DFT results

formula & symmetry & experiment & functional & result \\
\hline
teepleite (Na₂[B(OH)₄]Cl) & - & - & r²SCAN+rVV10 & G 24 GPa; elastic modulus 60 GPa \\
Rh3CuZn4 & I4/mmm & - & r²SCAN & G 73 GPa; elastic modulus 192 GPa \\
YVPt₆ & P4/mmm, no. 123 & - & r²SCAN & G 89.3 GPa; elastic modulus 235 GPa; Poisson ratio 0.32; crystal density 17 g/cm3; hydrostatic bulk modulus 214 GPa; A^U 0.30 \\
rock-salt MgS & Fm-3m & - & r²SCAN & G 58 GPa; elastic modulus 139 GPa \\
Sc₂FeGeSi & C2/m, no. 12 & - & r²SCAN & G 73.3 GPa; elastic modulus 179 GPa; Poisson ratio 0.22; crystal density 4.86 g/cm3; hydrostatic bulk modulus 106 GPa; A^U 0.06 \\
MgFeP₄O₁₂ & C2/c, no. 15 & - & r²SCAN+U & G 42.7 GPa; elastic modulus 106 GPa; Poisson ratio 0.24; crystal density 3.05 g/cm3; hydrostatic bulk modulus 66.9 GPa; A^U 0.65 \\
ScCoP & Pnma, no. 62 & - & r²SCAN & G 102 GPa; elastic modulus 252 GPa; Poisson ratio 0.23; crystal density 5.46 g/cm3; hydrostatic bulk modulus 155 GPa; A^U 0.20 \\
LiMg & Fd-3m & - & r²SCAN & G 13 GPa; elastic modulus 33 GPa \\
LaInGeSe4 & P21 & - & r²SCAN+rVV10 & G 14.3 GPa; elastic modulus 36.0 GPa; Poisson ratio 0.26; crystal density 5.36 g/cm3; hydrostatic bulk modulus 24.4 GPa; A^U 0.78 \\
Pt₂NiGa & P4/mmm, no. 123 & - & r²SCAN & G 92.2 GPa; elastic modulus 243 GPa; Poisson ratio 0.32; crystal density 15.7 g/cm3; hydrostatic bulk modulus 223 GPa; A^U 0.35 \\
TiNi₉Sn₂ & P4/mmm, no. 123 & - & r²SCAN & G 89.7 GPa; elastic modulus 233 GPa; Poisson ratio 0.30; crystal density 9.27 g/cm3; hydrostatic bulk modulus 195 GPa; A^U 0.59 \\
PbCdUO₆ & Cmmm, no. 65 & - & r²SCAN & G 44 GPa; elastic modulus 119 GPa \\
Sc₈Ge₃BiTe₄ & R-3m, no. 166 & - & r²SCAN & G 44.8 GPa; elastic modulus 111 GPa; Poisson ratio 0.24; crystal density 5.57 g/cm3; hydrostatic bulk modulus 70.2 GPa; A^U 0.39 \\
HfRh₄Zn₂Si & P4/mmm, no. 123 & - & r²SCAN & G 84.1 GPa; elastic modulus 223 GPa; Poisson ratio 0.33; crystal density 11.2 g/cm3; hydrostatic bulk modulus 215 GPa; A^U 0.67 \\
Ag₂BeSnTe₄ & I-42m, no. 121 & - & r²SCAN+rVV10 & G 16.2 GPa; elastic modulus 43.6 GPa; Poisson ratio 0.35; crystal density 5.95 g/cm3; hydrostatic bulk modulus 48.3 GPa; A^U 0.86 \\
HoRhIn5 & P4/mmm & - & r²SCAN & G 38.8 GPa; elastic modulus 100 GPa; Poisson ratio 0.29; crystal density 8.84 g/cm3; hydrostatic bulk modulus 80.7 GPa; A^U 0.09 \\
PdAgAu₂ & P4/mmm, no. 123 & - & r²SCAN & G 32.7 GPa; elastic modulus 91.3 GPa; Poisson ratio 0.40; crystal density 15.1 g/cm3; hydrostatic bulk modulus 147 GPa; A^U 1.1 \\
YCoRh₂Ga₄ & R-3m, no. 166 & - & r²SCAN & G 54.9 GPa; elastic modulus 143 GPa; Poisson ratio 0.30; crystal density 8.27 g/cm3; hydrostatic bulk modulus 118 GPa; A^U 1.6 \\
MgPdPt₄As & P4/mmm, no. 123 & - & r²SCAN & G 72.8 GPa; elastic modulus 194 GPa; Poisson ratio 0.33; crystal density 14.8 g/cm3; hydrostatic bulk modulus 191 GPa; A^U 0.44 \\
β-NbH & - & NbH (phase not stated): density = 7.6 g/cm³ & r²SCAN & G 68.1 GPa; elastic modulus 182 GPa; Poisson ratio 0.34; crystal density 7.51 g/cm3; hydrostatic bulk modulus 186 GPa; A^U 0.29 \\
V₅Si₃ & I4/mcm, no. 140 & shear modulus = 101 GPa, Young's modulus = 257 GPa (D8m), Poisson's ratio = 0.271, density = 5.27 g/cm³ (specific gravity) & r²SCAN & G 130 GPa; elastic modulus 324 GPa; Poisson ratio 0.24; crystal density 5.48 g/cm3; hydrostatic bulk modulus 208 GPa; A^U 0.13 \\
HfGe & Cmcm, no. 63 & - & r²SCAN & G 66.9 GPa; elastic modulus 172 GPa; Poisson ratio 0.29; crystal density 11.5 g/cm3; hydrostatic bulk modulus 136 GPa; A^U 1.3 \\
Pd2Te2Se & P21/m & - & r²SCAN & G 19.8 GPa; elastic modulus 54.0 GPa; Poisson ratio 0.37; crystal density 7.94 g/cm3; hydrostatic bulk modulus 65.3 GPa; A^U 1.0 \\
K2CdP2O7 & C2/c & - & r²SCAN & G 28.8 GPa; elastic modulus 74.4 GPa; Poisson ratio 0.29; crystal density 3.64 g/cm3; hydrostatic bulk modulus 59.3 GPa; A^U 0.25 \\